First-principles data

## alpha-CsPbI3 [Pm-3m]
DFT (r2SCAN) results
volume of the conventional unit cell (5 atoms): 256.0 Å³

## WFe5Si4 [P4/mmm]
DFT (r2SCAN) results
unit-cell volume (10 atoms): 107.4 Å³
volume per atom: 10.74 Å³

## K2MoOBr5 [I4mm]
DFT (r2SCAN) results
unit cell volume (18 atoms): 550.5 Å³

## NaLi3GeO4 [I41/a]
DFT (r2SCAN) results
unit cell volume: 1544 Å³
number of formula units Z: 16
volume per atom: 10.72 Å³

## CaCuGe [P63/mmc]
DFT (r2SCAN) results
remark: doubtful: it relaxed to a cell whose proportions differ from the given one's by over 8%
cell volume V: 124.5 Å³
number of atoms in the cell: 6

## LaAu3C3 [P-3m1]
DFT (r2SCAN) results
unit cell volume: 981.1 Å³
number of formula units Z: 8

## Li5CuO3 [Imm2]
r2SCAN+U results
unit cell volume: 153.9 Å³
number of atoms in the cell: 18

## ScNbO4 [C2/m]
DFT (PBEsol) results
unit cell volume (Z = 4): 325.7 Å³

## LiVS3 [P1]
DFT (r2SCAN) results
unit cell volume: 112.7 Å³
number of formula units Z: 1

## Au5Ag [P-62m]
DFT (PBEsol) results
volume of the unit cell: 101.7 Å³
number of formula units Z: 1

## SrAg2Zn2 [I4/mmm]
DFT (r2SCAN) results
volume of the conventional unit cell: 215.8 Å³
number of formula units Z: 2
volume per atom: 21.58 Å³

## GaTaO4 [I41/amd]
MACE-MPA-0 (machine-learned potential) results
unit cell volume (Z = 4): 271.9 Å³

## PbReO4I [R3]
r2SCAN+rVV10 results
unit cell volume (hexagonal axes): 525.0 Å³
number of formula units Z: 3

## VInO2 [R-3m]
rMS-RPBEl results
remark: doubtful: the cells may be in different spin or electronic states, so their differences needn't come from the stated change
volume of the conventional unit cell (hexagonal axes, 12 atoms): 162.0 Å³

## Ca3O2 [P63/mcm]
DFT (r2SCAN) results
unit cell volume: 186.9 Å³
number of atoms in the cell: 10
volume per atom: 18.69 Å³

## tetragonal AgInS2
SevenNet-0 (machine-learned potential) results
unit cell volume (Z = 4): 405.8 Å³

## Sc2Sn3Bi [I41/amd]
DFT (r2SCAN) results
cell volume (24 atoms): 592.6 Å³
volume per atom: 24.69 Å³

## Mn3CoNi8 [P4/mmm]
DFT-LDA results
unit cell volume: 123.1 Å³
number of atoms in the cell: 12
volume per atom: 10.26 Å³

## CsSiF5 [Cmc21]
DFT (PBE) results
cell volume V: 530.0 Å³
number of formula units Z: 4

## Nb3Te [Pm-3n]
LAK results
cell volume (Z = 2): 154.0 Å³

## Ge2Te [Pmma]
r2SCAN+rVV10 results
cell volume V: 667.9 Å³
number of formula units Z: 8

## BiSeCl [Pnma]
MACE-MPA-0 (machine-learned potential) results
cell volume: 365.9 Å³
number of formula units Z: 4

## ScLuF6 [P2/m]
DFT (PBE) results
volume of the conventional unit cell (8 atoms): 106.3 Å³
volume per atom: 13.29 Å³

## MoOCl4 [I4]
r2SCAN+rVV10 results
cell volume: 273.6 Å³
number of atoms in the cell: 12

## SnMnCrO6 [P312]
DFT (r2SCAN) results
unit cell volume: 91.53 Å³
number of formula units Z: 1

## hexagonal ReB2
r2SCAN0 results
cell volume V: 53.46 Å³
number of formula units Z: 2

## TaVSi4 [P6222]
DFT-LDA results
volume of the conventional unit cell (Z = 3): 237.8 Å³

## Cu3HfO5 [P21]
DFT (r2SCAN) results
unit cell volume: 776.2 Å³
number of formula units Z: 8

## SrCu2Al3 [P6/mmm]
DFT (PBEsol) results
cell volume V: 105.7 Å³
number of formula units Z: 1

## Ti3NbS6 [R-3]
DFT (r2SCAN) results
cell volume V (hexagonal axes, Z = 3): 544.2 Å³
volume per atom: 18.14 Å³

## Cu3CoO6 [Cmmm]
r2SCAN+U results
cell volume V (Z = 2): 195.0 Å³
volume per atom: 9.750 Å³

## ThNiPN [P4/nmm]
DFT (r2SCAN) results
volume of the unit cell (8 atoms): 131.2 Å³